Within LDA, AlCmO3 [R-3c] (compare: elements) is found to have a LDA equilibrium volume of 10.14 Å³ per atom, an E_f (LDA) of -3.513 eV atom⁻¹ and a maximum atomic moment m_max within the LDA of 6.26 μ_B. Within r²SCAN, BaTaNbO6 [P-1] is found to have a clamped-ion dielectric permittivity ε(∞) of 4.67, a lowest zone-center optical phonon frequency of 57 cm^-1, a highest zone-centre phonon wavenumber with the longitudinal-optical (LO) correction of 845 cm^-1 and a mean polar phonon frequency of 134 cm^-1. Within r²SCAN+rVV10, Cs2GeOSe2 [C2/m] is found to have an average volume per atom of 33.1 Å³ per atom. Within PET-OMAD-S (machine-learned potential), BaMg2Si2 [I4/mmm] (remark: without LO-TO splitting) is found to have a maximum zone-center phonon frequency (no LO-TO splitting) of 367 cm^-1. NaCl-type NaBr (-0.5% biaxial strain in the (110) plane) was studied in WC, where its reciprocal of the direction-averaged inverse hole effective mass equals 0.958 m₀. B33 HfPt [Cmcm] was studied in phonons alone in r²SCAN, at 300 K, where its mean free path of conduction electrons at 300 K with the r2SCAN meta-GGA equals 9.6 nm. BP grown in a hydrogen ambient (10^−1 bar, 1100 °C, anion share 0) with Si at a doping level of 10^19.6 cm⁻³ and given a post-growth anneal at 700 °C was studied in HSE (25% exact exchange, 33% in cubic BN), where its acceptor ionization energy equals 0.0895 eV. RbFeHfF7 [Amm2] was studied in r²SCAN, where its volumetric mass density equals 5.13 g/cm^3, its energy above the convex hull of competing phases equals 57 meV atom⁻¹ and its cohesive energy equals 5.15 eV atom⁻¹.